Simulation summary

* InGeS (R-3m): r2SCAN+rVV10 density 4.81 g/cm3, ΔE vs. competing phases 22 meV per atom, cohesive energy 3.72 eV atom⁻¹
* In4AlP5 (R3m): DFT (PBEsol) vt (polycrystal) 2.799 km s⁻¹, elastic-constant Debye temperature TD 320.7 K
* monoclinic ordered In1.5Al0.5NAs (Cm, No. 8): DFT (r2SCAN) minimum nearest-neighbour distance 2.025 Å
* orthorhombic Ag3Pr2LaMg3 (Amm2, No. 38): SevenNet-l3i5 (machine-learned potential) V/N 26.1 Å3/atom